rubidium lithium indium fluoride (Rb$_{2}$LiInF$_{6}$) (No. 225) was studied in DFT-r2SCAN, where its Rb 4p electron count per atom (filled states) equals 5.9, its rubidium 4p band centre (filled states only, valence band top at zero) equals -6.37 eV, its In 5s electron count per atom (filled states) equals 0.4, its indium 5s band centre (filled states only, valence band top at zero) equals -3.63 eV, its In 5p electron count per atom (filled states) equals 0.6 and its indium 5p band centre (filled states only, valence band top at zero) equals -2.25 eV.
Within DFT-r2SCAN, rubidium neptunium iridium oxide (Rb$_{2}$NpIr$_{3}$O$_{12}$) (No. 166) is found to have an Ir 5d electron count per atom (filled states) of 6.2, an Ir 5d-band center vs. E$_{F}$ (occupied states) of -4.72 eV, an O 2p electron count per atom (filled states) of 4.7 and an O 2p-band center vs. E$_{F}$ (occupied states) of -3.75 eV.
Within DFT-r2SCAN, strontium rhodium silicide (Sr$_{2}$Rh$_{3}$Si) (No. 166) is found to have a Rh 4d electron count per atom (filled states) of 8.7, a Rh 4d-band center vs. E$_{F}$ (occupied states) of -2.05 eV, a Si 3p electron count per atom (filled states) of 3.1 and a Si 3p-band center vs. E$_{F}$ (occupied states) of -3.23 eV.
C$_{11}$H$_{11}$N$_{3}$O$_{3}$ (No. 4) was studied in r²SCAN+rVV10, where its C 2p electron count per atom (filled states) equals 2.7, its carbon 2p band centre (filled states only, valence band top at zero) equals -5.47 eV, its H 1s electron count per atom (filled states) equals 0.6, its hydrogen 1s band centre (filled states only, valence band top at zero) equals -6.81 eV, its O 2p electron count per atom (filled states) equals 4.5 and its oxygen 2p band centre (filled states only, valence band top at zero) equals -4.31 eV.